DFT results

[DFT (LDA)] monoclinic Ba4PtP (P2/m): unit cell volume = 251.3 Å³, number of atoms in the cell = 6
[DFT (r2SCAN)] PaTc2Sn (Fm-3m): unit cell volume = 297.1 Å³, number of formula units Z = 4
[hybrid DFT (HSE06)] InBiO4 (Cmcm): unit cell volume (24 atoms) = 369.3 Å³
[MACE-MPA-0 (machine-learned potential)] orthorhombic Sc2GaAl3 (Pmm2): unit-cell volume = 108.9 Å³, number of atoms in the cell = 6
[optB86b-vdW] ThZr3ICl3 (Pm): volume of the conventional unit cell = 214.3 Å³, number of atoms in the cell = 8
[r2SCAN+rVV10] tetragonal BaSrCuO2Se (I4/mmm): cell volume V = 449.1 Å³, number of atoms in the cell = 24
[DFT (r2SCAN)] orthorhombic BaInNb2N5 (Pna21): conventional cell volume (Z = 4) = 664.9 Å³, volume per atom = 18.47 Å³
[PBE+D3(BJ)] monoclinic Ga4S3Se3 (P2/m): conventional cell volume (10 atoms) = 204.7 Å³
[DFT (r2SCAN)] BaTe3 (P-421m): unit-cell volume (Z = 2) = 289.2 Å³
[MACE-MPA-0 (machine-learned potential)] trigonal HgZnOSe (P3m1): unit cell volume (Z = 1) = 76.92 Å³, volume per atom = 19.23 Å³
[r2SCAN+rVV10] YBi3Te6 (P21/m): unit cell volume = 690.4 Å³, number of formula units Z = 2, volume per atom = 34.52 Å³
[PBE+D3(BJ)] monoclinic HfSn3S8 (P2/m): unit cell volume (12 atoms) = 268.7 Å³, volume per atom = 22.39 Å³
[DFT-PBEsol] tetragonal Rb3KS2 (P-4m2): volume of the conventional unit cell = 219.6 Å³, number of formula units Z = 1, volume per atom = 36.60 Å³
[PET-OMAD-S+D3(BJ) (machine-learned potential)] CdZn3Se3Te (Pmm2): volume of the conventional unit cell = 194.4 Å³, number of formula units Z = 1
[DFT-PBEsol] Sn4GeS4Se (R3m): volume of the unit cell (hexagonal axes) = 699.0 Å³, number of formula units Z = 3
[PET-OMat-S (machine-learned potential)] Pd8AgAu (P2/m): conventional cell volume (10 atoms) = 157.9 Å³
[DFT-PBEsol] Cs4BeBi2 (R-3m): unit-cell volume (hexagonal axes) = 1057 Å³, number of formula units Z = 3
[DFT (r2SCAN)] Ta3Zn (Pm-3n): volume of the conventional unit cell (8 atoms) = 136.5 Å³
[DFT (r2SCAN)] SrZrPt2Ga2 (P-3m1): unit-cell volume = 125.1 Å³, number of atoms in the cell = 6, volume per atom = 20.85 Å³
[DFT (r2SCAN)] rhombohedral TlSbTe2 (R-3m): unit cell volume (hexagonal axes) = 410.6 Å³, number of formula units Z = 3, volume per atom = 34.22 Å³
[DFT-PBEsol] tetragonal MnCu14Ge (P4/mmm): volume of the conventional unit cell (16 atoms) = 187.0 Å³, volume per atom = 11.69 Å³
[r2SCAN+rVV10] monoclinic KAuI3 (P21/c): volume of the conventional unit cell = 754.8 Å³, number of formula units Z = 4, volume per atom = 37.74 Å³
[DFT-PBEsol] Pd: unit cell volume (4 atoms) = 58.08 Å³
[DFT (r2SCAN)] monoclinic In4Se5S (C2/m): unit cell volume = 513.2 Å³, number of formula units Z = 2